First-principles data

Calculations on tetragonal RbAcRh4As4 (#123) with r2SCAN+rVV10 yield a magnetic moment of 0.00 μB/formula unit.

Calculations on RbYTe2 (R-3m) with DFT (r2SCAN) yield a magnetic moment of 0.00 μB/formula unit.

With DFT-PBE, we obtain for cubic Ir2Si (#225) a magnetic moment of 0.00 μB/formula unit.

With DFT (r2SCAN), we obtain for tetragonal MnPdPt2 (#123) a magnetic moment of 0.00 μB/formula unit.